Calculated properties

DFT (r2SCAN) predicts that a neutral tellurium-site vacancy (next to 6 Ba) in Ba2SnTe3 (P-3m1) (periodic cell with 24 atoms) has an average nearest-neighbor outward relaxation at the defect site of -0.003 Å and a displacement d_max of the most displaced host atom of 0.040 Å. DFT (r2SCAN) predicts that a neutral indium-site vacancy (site 2 of 8) in ordered InP0.625Sb0.375 (Cm) (periodic cell with 32 atoms) has an average nearest-neighbor outward relaxation at the defect site of -0.378 Å and a displacement d_max of the most displaced host atom of 0.503 Å. DFT (r2SCAN) predicts that a neutral vanadium-site vacancy (11-fold site) in V5Ga3 (Fmmm) (periodic cell with 32 atoms) has an average nearest-neighbor outward relaxation at the defect site of -0.037 Å and a displacement d_max of the most displaced host atom of 0.512 Å. DFT-PBEsol predicts that a neutral cobalt-site vacancy (site 5 of 6) in Co6NiGe4 (P3m1) (periodic cell with 33 atoms) has an average nearest-neighbor outward relaxation at the defect site of -0.073 Å and a displacement d_max of the most displaced host atom of 0.206 Å. DFT (r2SCAN) gives a neutral Sn vacancy in Pb2Sn2S3Te (P-1) (32-atom cell) an average nearest-neighbor outward relaxation at the defect site of 0.157 Å and a displacement d_max of the most displaced host atom of 0.411 Å. DFT (r2SCAN) gives a neutral silver-site vacancy (site 1 of 2) in LiAg3I4 (I-42m) (periodic cell with 32 atoms) an average nearest-neighbor outward relaxation at the defect site of -0.131 Å and a displacement d_max of the most displaced host atom of 0.132 Å. DFT (r2SCAN) gives a neutral nitrogen-site vacancy (site 2 of 4) in V3Mo5N8 (P2/m) (periodic cell with 32 atoms) an average nearest-neighbor outward relaxation at the defect site of 0.009 Å and a displacement d_max of the most displaced host atom of 0.073 Å. DFT (r2SCAN) predicts that a neutral Hf-on-Bi antisite in Hf3Zr3ZnBi2 (P31m) (27-atom cell) has an average nearest-neighbor outward relaxation at the defect site of -0.025 Å and a displacement d_max of the most displaced host atom of 0.076 Å. r2SCAN+D3(BJ) predicts that a neutral sulfur-site vacancy (next to 2 Hf and 1 Zr) in Hf2ZrTaS8 (C2/m) (periodic cell with 36 atoms) has an average nearest-neighbor outward relaxation at the defect site of 0.311 Å and a displacement d_max of the most displaced host atom of 0.318 Å. DFT (r2SCAN) gives a neutral tellurium-site vacancy (8-fold site) in Sc7As2Te2 (Imm2) (periodic cell with 33 atoms) an average nearest-neighbor outward relaxation at the defect site of -0.025 Å and a displacement d_max of the most displaced host atom of 0.158 Å. DFT (r2SCAN) predicts that a neutral zirconium-site vacancy in Sc2ZrS3 (P63/mmc) (periodic cell with 36 atoms) has an average nearest-neighbor outward relaxation at the defect site of 0.013 Å and a displacement d_max of the most displaced host atom of 0.151 Å. DFT (r2SCAN) predicts that a neutral Ti-on-Y antisite in Mg6YTi (P4/mmm) (32-atom cell) has an average nearest-neighbor outward relaxation at the defect site of -0.091 Å and a displacement d_max of the most displaced host atom of 0.100 Å. DFT (r2SCAN) gives a neutral rubidium-site vacancy in RbNiC2N2Br (I4/mmm) (periodic cell with 28 atoms) an average nearest-neighbor outward relaxation at the defect site of -0.030 Å and a displacement d_max of the most displaced host atom of 0.146 Å. DFT (r2SCAN) predicts that a neutral magnesium-site vacancy (next to 3 Ge, 1 Ir, 4 Mg and 3 Pd) in Mg4IrPdGe2 (P-6m2) (periodic cell with 32 atoms) has an average nearest-neighbor outward relaxation at the defect site of -0.165 Å and a displacement d_max of the most displaced host atom of 0.559 Å. hybrid DFT (HSE06) gives a neutral hafnium-on-magnesium antisite defect in MgHf2O5 (Cmc21) (periodic cell with 32 atoms) an average nearest-neighbor outward relaxation at the defect site of -0.055 Å and a displacement d_max of the most displaced host atom of 1.007 Å. DFT (r2SCAN) gives a neutral ruthenium-site vacancy in LaBiRu2O6 (Imm2) (periodic cell with 30 atoms) an average nearest-neighbor outward relaxation at the defect site of 0.050 Å and a displacement d_max of the most displaced host atom of 0.829 Å.